We ran r2SCAN+U on Co₂SiO₄ (dicobalt silicate) [#62] and found that its rms displacement along one axis at 298 K (Co) is 0.072 Å, its rms displacement along one axis at 298 K (Si) is 0.063 Å and its rms displacement along one axis at 298 K (O) is 0.077 Å.

We ran r2SCAN on NbMgLa₂O₆ [#14] and found that its rms displacement along one axis at 298 K (La) is 0.076 Å, its rms displacement along one axis at 298 K (Mg) is 0.070 Å, its rms displacement along one axis at 298 K (Nb) is 0.061 Å and its rms displacement along one axis at 298 K (O) is 0.085 Å.

When ZnMg₂F₆ [#164] is calculated with r2SCAN, the rms displacement along one axis at 298 K (Mg) is 0.086 Å, the rms displacement along one axis at 298 K (Zn) is 0.091 Å and the rms displacement along one axis at 298 K (F) is 0.095 Å.

When Rb3TlIn2O6 [C2/m] is calculated with r2SCAN, the rms displacement along one axis at 298 K (Rb) is 0.101 Å, the rms displacement along one axis at 298 K (Tl) is 0.074 Å, the rms displacement along one axis at 298 K (In) is 0.071 Å and the rms displacement along one axis at 298 K (O) is 0.085 Å.

We ran r2SCAN on IrZnBa₂O₆ [#225] and found that its rms displacement along one axis at 298 K (Ba) is 0.075 Å, its rms displacement along one axis at 298 K (Zn) is 0.079 Å, its rms displacement along one axis at 298 K (Ir) is 0.054 Å and its rms displacement along one axis at 298 K (O) is 0.088 Å.

We ran r2SCAN on CaZrS₃ (calcium zirconium sulfide) [#62] and found that its rms displacement along one axis at 298 K (Ca) is 0.106 Å, its rms displacement along one axis at 298 K (Zr) is 0.081 Å and its rms displacement along one axis at 298 K (S) is 0.087 Å.

When FeMnSiO₄ [#62] is calculated with r2SCAN+U, the rms displacement along one axis at 298 K (Mn) is 0.091 Å, the rms displacement along one axis at 298 K (Fe) is 0.077 Å, the rms displacement along one axis at 298 K (Si) is 0.066 Å and the rms displacement along one axis at 298 K (O) is 0.083 Å.

When WTeSe [#12] is calculated with r2SCAN+rVV10, the rms displacement along one axis at 298 K (W) is 0.075 Å, the rms displacement along one axis at 298 K (Te) is 0.084 Å and the rms displacement along one axis at 298 K (Se) is 0.085 Å.